{"formula": "Ta2Ru3Sn2", "sg": "R3m", "case": "holes", "xc": "r2SCAN + SOC", "remark": "The undoped crystal's own electrons and holes change the coefficient by 10 μV/K or more up to 10¹⁹ per cm³ at 600 K and up to 10¹⁹ at 900 K, and the second set's often at heavier doping and lower temperature too. Those values hang on the gap, and on giving electrons and holes the same relaxation time. HSE06 gives these bands a gap of 0.84 eV", "Seebeck coefficient at 900 K and a carrier concentration of 1e+18 cm⁻³ [μV K⁻¹]": 6, "Seebeck coefficient at 900 K and a carrier concentration of 1e+19 cm⁻³ [μV K⁻¹]": 187, "Seebeck coefficient at 900 K and a carrier concentration of 1e+20 cm⁻³ [μV K⁻¹]": 300, "Seebeck coefficient at 900 K and a carrier concentration of 1e+21 cm⁻³ [μV K⁻¹]": 130}
{"formula": "Mg3CdO4", "sg": "Pmn21", "case": "holes", "xc": "HSE06 + SOC", "Seebeck coefficient at 900 K and a carrier concentration of 1e+18 cm⁻³ [μV K⁻¹]": 842, "Seebeck coefficient at 900 K and a carrier concentration of 1e+19 cm⁻³ [μV K⁻¹]": 644, "Seebeck coefficient at 900 K and a carrier concentration of 1e+20 cm⁻³ [μV K⁻¹]": 445, "Seebeck coefficient at 900 K and a carrier concentration of 1e+21 cm⁻³ [μV K⁻¹]": 248}
{"formula": "K3YV2O8", "sg": "P-3m1", "case": "electrons", "xc": "HSE06 + SOC", "Seebeck coefficient at 900 K and a carrier concentration of 1e+18 cm⁻³ [μV K⁻¹]": -762, "Seebeck coefficient at 900 K and a carrier concentration of 1e+19 cm⁻³ [μV K⁻¹]": -564, "Seebeck coefficient at 900 K and a carrier concentration of 1e+20 cm⁻³ [μV K⁻¹]": -366, "Seebeck coefficient at 900 K and a carrier concentration of 1e+21 cm⁻³ [μV K⁻¹]": -178}
{"formula": "ordered Mg0.5Hg0.5Se", "sg": "Pmn21", "case": "n-type carriers", "xc": "r2SCAN + SOC", "Seebeck coefficient at 900 K and a carrier concentration of 1e+18 cm⁻³ [μV K⁻¹]": -380, "Seebeck coefficient at 900 K and a carrier concentration of 1e+19 cm⁻³ [μV K⁻¹]": -201, "Seebeck coefficient at 900 K and a carrier concentration of 1e+20 cm⁻³ [μV K⁻¹]": -74}